Simulation summary

Formula; Symmetry; Functional; Absorption cross section per particle volume (C_abs/V) for a small sphere immersed in water, 400 to 700 nm [μm²/μm³]; Absorption cross section per particle volume (C_abs/V) for a small sphere immersed in water, 700 to 1350 nm [μm²/μm³]
Mn2FeGe; F-43m; r²SCAN; 12; 4.7
MnCo₃; No. 59; r²SCAN; 13; 4.6
dirubidium chromium tetrachloride; No. 139; r2SCAN+U+rVV10; 0.45; 9.7
SrCu₄F₁₂; No. 204; r²SCAN; 22; 21
La₂Zn₅In; No. 63; r²SCAN; 16; 5.3
Zr₂Nb; No. 129; r²SCAN; 16; 4.1
Y₂Ru₃Ga; No. 194; r²SCAN; 13; 4.0
Ni₈Si₂P; No. 12; r²SCAN; 17; 5.2
CaLa3Cu4; P4/mmm; r²SCAN; 24; 7.7
Zr₅Ta; No. 8; r²SCAN; 14; 4.5
Sc₈P₃Te₄S; No. 166; r²SCAN; 14; 10
Ba₂RhIrZn₆; No. 166; r²SCAN; 19; 9.8
La2Pd2Pb; P4/mbm; r²SCAN; 16; 6.7
LaMg₉Zn₃; No. 12; r²SCAN; 11; 2.5
Y₆IrCu₂; No. 71; r²SCAN; 19; 5.3
InGaSn₃; No. 11; r²SCAN; 7.1; 1.7
Ag₅Se₂F₂; No. 12; r²SCAN; 9.0; 14
PrPdIn₂; No. 107; r²SCAN; 14; 4.6
Y2Cu2Ag; Cmmm; r²SCAN; 29; 4.6
VW₆Mo₅; No. 71; r²SCAN; 10; 4.3
Ca₃Ag₈Sn; No. 160; r²SCAN; 25; 3.8
MgVB₃; No. 63; r²SCAN; 13; 3.6
Y4NS3; I4/mmm; r²SCAN; 48; 5.0
Pd₂MnSi; No. 63; r²SCAN; 18; 6.1